First-principles data

Within r2SCAN with HSE06 band edges, a barium-site vacancy (V_Ba) in BaAl(BO3)F2 (space group P-62c) is found to have an emission width at 300 K (electron capture at charge -1) of 0.94 eV. Interstitial oxygen (O_i) in columbite-type MgV2O6 (space group Pbcn) was studied in r2SCAN with HSE06 band edges (remark: further charges may be stable), where its emission width at 300 K (electron capture at charge +1) equals 0.69 eV. Lithium replacing calcium (Li_Ca) in triclinic CaGe2O5 was studied in r2SCAN with HSE06 band edges (remark: further charges may be stable), where its emission width at 300 K (electron capture at charge 0) equals 0.70 eV. Within r2SCAN with HSE06 band edges, niobium replacing titanium (Nb_Ti) in CaHfTi2O7 (space group P-1) (site 2i at 0.13 0.88 0.25) is found to have an emission width at 300 K (hole capture at charge 0) of 0.60 eV. Fluorine replacing oxygen (F_O) in UO2Cl2 (space group Pnma) (site 4c at 0.3 0.25 0.94) was studied in r2SCAN with HSE06 band edges (remark: further charges may be stable), where its emission width at 300 K (electron capture at charge +1) equals 0.50 eV. Ta on Li's site in LiTa3O8 (space group C2/c) was studied in DD-RSH-CAM, where its emission width at 300 K (hole capture at charge +3) equals 0.73 eV. Within r2SCAN with HSE06 band edges, carbon replacing oxygen (C_O) in NaNO (space group P21/c) (site 4e at 0.27 0.55 0.18) is found to have an emission width at 300 K (electron capture at charge +1) of 0.87 eV. Interstitial yttrium (Y_i) in YPSe3S (space group P-1) was studied in r2SCAN+rVV10 with HSE06 band edges (remark: further charges may be stable), where its emission width at 300 K (electron capture at charge +3) equals 0.29 eV.